First-principles data

BLYP gives Cu$_9$AuSn$_2$ (space group P4/mmm) (on the lattice of Pd9AuSn2) a DOS within ~0.4 eV of E$_F$ of 0.328 states/eV per atom.
r²SCAN+rVV10 predicts that KAuPSeS$_2$ (space group C2/m) has an energy above the convex hull of 2 meV atom⁻¹, a cohesive energy (E$_{coh}$) of 3.50 eV atom⁻¹, a mass per unit volume of 4.62 g/cm3 and a DFT+SOC formation energy of -0.633 eV atom⁻¹.
r²SCAN predicts that Mg$_2$RhIrO$_8$ (space group Cmmm) (at 600 K) has a lattice thermal conductivity κ$_L$ of an individual 100 nm crystallite along the a axis of 5.4 W/(m K), a lattice contribution to the thermal conductivity along b within one grain of size 100 nm of 3.7 W/(m K) and an intragranular κ$_{lat}$ along the c axis (grain size 100 nm) of 14 W/(m K).
r²SCAN with HSE06 band edges gives Zr$_{Y}$ in Y$_2$Mo$_3$O$_{12}$ (space group P$\bar{4}$2$_1$m) (in the growth that favours it most) (remark: further charges may be stable) a ΔH$_f$ (E$_F$ = E$_{VBM}$ + E$_g$/2) of -0.13 eV.
r²SCAN predicts that Ca$_5$PdAu$_2$ (space group Pbam) has a Ca 3d partial density of states at the Fermi level per eV per Ca atom of 0.41, a Pd 4d partial density of states at the Fermi level per eV per Pd atom of 0.043 and an Au 5d partial density of states at the Fermi level per eV per Au atom of 0.031.
LDA gives Co$_2$Si$_3$ (0001) (space group P$\bar{3}$m1) (4.6 Å film) (remark: doubtful: a missing or small moment may come from starting with too little spin, or none) a vacuum work function of 4.88 eV.
r²SCAN predicts that Sr$_4$H$_2$O$_3$ (space group R$\bar{3}$m) has a K$_0$ of 69 GPa.
r²SCAN gives elpasolite Cs$_2$NaYF$_6$ (space group Fm$\bar{3}$m) a frequency of the highest polar LO mode of 453 1/cm.
GGA-PBEsol predicts that CaLaPt$_2$Si$_4$ (space group Amm2) has an enthalpy of formation of -0.96 eV atom⁻¹.
r²SCAN predicts that Ba$_6$Nb$_2$O$_{11}$ (space group P1) (remark: signs depend on the cell's orientation) has an electrooptic constant r$_{23}$ of -0.38 pm/V, an electrooptic constant r$_{62}$ of 0.28 pm/V, an electrooptic constant r$_{43}$ of 0.27 pm/V, an electrooptic constant r$_{51}$ of 0.24 pm/V, an electrooptic constant r$_{11}$ of 0.20 pm/V and an electrooptic constant r$_{12}$ of 0.20 pm/V.
r²SCAN and PBEsol+U predicts that Mn$_2$SiSe$_4$ (space group Pnma) has a frequency of the highest polar LO mode of 455 1/cm.
r²SCAN gives Sc$_6$CuGa$_5$ (space group Cmmm) (remark: metallic, and in good metals electrons carry most of the heat) a Pugh's ductility index (B/G) of 2.02, a longitudinal wave speed c$_L$ of 5.29 km/s, a transverse sound velocity of 2.89 km/s, a mean sound velocity v$_m$ of 3.22 km/s, a Debye temperature θ$_D$ of 363 K and an amorphous limit of the lattice thermal conductivity of 0.88 W/(m K).